1. In2GeHfO7 in Cm: MACE-MPA-0 (machine-learned potential) unit cell volume 321.7 Å³, number of atoms in the cell 22, volume per atom 14.62 Å³
2. SiGe in P63/mmc: DFT-r2SCAN unit cell volume 71.11 Å³, number of atoms in the cell 4
3. rhombohedral AlCr₃ZnMnSe₈ in R3m: MACE-MPA-0 (machine-learned potential) unit cell volume (hexagonal axes, 42 atoms) 905.0 Å³
4. GaAlSe3 in Cc: SCAN+rVV10 unit cell volume 495.8 Å³, number of formula units Z 4
5. orthorhombic URhTlS₃ in Cmcm: DFT-r2SCAN unit cell volume 555.6 Å³, number of formula units Z 4, volume per atom 23.15 Å³
6. chalcopyrite cadmium silicon diarsenide in I4̄2d: DFT-PBEsol unit cell volume 379.2 Å³, number of formula units Z 4, volume per atom 23.70 Å³
7. monoclinic C₇H₅ClO₂ in P2₁: r2SCAN+rVV10 unit cell volume (Z = 2) 307.4 Å³
8. rhombohedral ScAuS₂ in R3̄m: DFT-r2SCAN unit cell volume (hexagonal axes, Z = 3) 273.0 Å³
9. monoclinic ordered InAlTe₂.₅S₀.₅ in Cm: r2SCAN+D3(BJ)-ATM unit cell volume 622.0 Å³, number of atoms in the cell 20
10. orthorhombic Pd₈La₂B in Amm2: DFT-r2SCAN unit cell volume 390.5 Å³, number of atoms in the cell 22
11. Mg4La2AuAg in Amm2: PET-MAD-S 1.6 (machine-learned potential) unit cell volume 1185 Å³, number of atoms in the cell 48, volume per atom 24.69 Å³
12. hexagonal HfTi₆SiC₄ in P6̄m2: vdW-DF2 unit cell volume 162.4 Å³, number of atoms in the cell 12